First-principles data

compound, symmetry, functional, R(450 nm) [%], R(550 nm) [%], R(633 nm) [%], R(650 nm) [%]
ScNiBN, P4/nmm, r2SCAN meta-GGA, 36, 33, 33, 35